Formula & Symmetry & Case & Functional & Result \\
\hline
GeAsP & C2 & at T = 600 K & r²SCAN+rVV10 & κ-weighted median phonon group velocity for transport along the least conductive direction 1.1 km/s; median phonon lifetime (heat-carrying modes, minimum-κ direction) 32 ps \\
Cu$_{2}$CrS$_{4}$ & P$\bar{4}$2m & at T = 300 K & r²SCAN+rVV10 & κ-weighted median phonon group velocity for transport along the least conductive direction 1.5 km/s; median phonon lifetime (heat-carrying modes, minimum-κ direction) 28 ps \\
Sr$_{2}$GaSiP & P2$_{1}$/m & at T = 300 K & r²SCAN+rVV10 & median phonon group velocity (heat-carrying modes, κ$_{max}$ direction) 1.9 km/s; τ$_{median}$ of heat carriers along the axis of largest κ 8.9 ps \\
CaGe4O9 & C2 & at 300 K & r²SCAN & median phonon group velocity (heat-carrying modes, κ$_{max}$ direction) 2.7 km/s; τ$_{median}$ of heat carriers along the axis of largest κ 6.4 ps \\
GaSe2 & P1 & at 600 K & r²SCAN+rVV10 & κ-weighted median phonon group velocity for transport along the least conductive direction 1.2 km/s; median phonon lifetime (heat-carrying modes, minimum-κ direction) 8.7 ps \\
CaAu$_{2}$(SO$_{4}$)$_{4}$ & C2/m & at T = 600 K & r²SCAN & median phonon group velocity (heat-carrying modes, κ$_{max}$ direction) 2.0 km/s; τ$_{median}$ of heat carriers along the axis of largest κ 2.0 ps \\
NaLa$_{2}$(CO$_{3}$)$_{3}$F & P$\bar{6}$m2 & at T = 300 K & r²SCAN & median v$_{g}$ of heat-carrying phonons 2.6 km/s \\
LaP$_{5}$O$_{14}$ & P2$_{1}$/c & at T = 300 K & r²SCAN & median v$_{g}$ of heat-carrying phonons 2.3 km/s \\